First-principles data

Formula & Symmetry & Functional & Magnetic moment [μB/formula unit] \\
\hline
B2 CoHf & - & revPBE & 0.9 \\
RuCuO$_3$ & Im-3, no. 204 & r2SCAN meta-GGA & 1.5 \\
Au$_7$Pt$_3$Ba$_8$Cs$_2$ & Amm2, no. 38 & DFT (PBE) & 0.00 \\
La7Mn2Zn & P4/mbm & DFT (PBE) & 0.00 \\